DFT results

CsLaSTe (space group R3m) by RPA@r2SCAN => ΔH$_f$ -1.90 eV atom⁻¹